{"formula": "C₄H₂KN₅O₆", "sg": "P2₁/c, monoclinic", "xc": "r2SCAN+rVV10", "hole eff. mass (27° from [101]) [m₀]": 15, "hole effective mass along the b axis [m₀]": 23, "hole eff. mass (3° from [101̄]) [m₀]": 44}